First-principles data

| formula | symmetry | functional | result |
|---|---|---|---|
| CaHfO3 | R-3 | DFT-r2SCAN | computed minimum direct band gap 5.72 eV; computed band gap with SOC 5.64 eV |
| YRhH6 | R-3m | DFT-HSE06 | computed minimum direct band gap 2.96 eV; computed band gap with SOC 1.82 eV |
| Cu₃AuF₈ | P1̄, No. 2 | DFT-HSE06 | computed minimum direct band gap 3.02 eV; computed band gap with SOC 2.79 eV |
| MgMn₂Sb₄O₁₂ | P1, No. 1 | DFT-HSE06 | computed minimum direct band gap 2.90 eV; computed band gap with SOC 2.72 eV |
| Ba₃CeFe₂O₈ | P3̄m1, No. 164 | DFT-HSE06 | computed minimum direct band gap 3.49 eV |
| cubic K₂PtBr₆ | - | DFT-HSE06 | computed minimum direct band gap 2.01 eV; computed band gap with SOC 1.94 eV; computed smallest same-k valence-to-conduction gap with SOC 2.04 eV |
| Ga₂S₅ | C2/c, No. 15 | HSE06+D3 | computed minimum direct band gap 2.55 eV; computed band gap with SOC 2.55 eV; density ρ 3.42 g/cc; E_hull (compound itself excluded from the hull) 66 meV per atom |
| YAlO₃ | Pmc2₁, No. 26 | DFT-r2SCAN | computed minimum direct band gap 5.04 eV |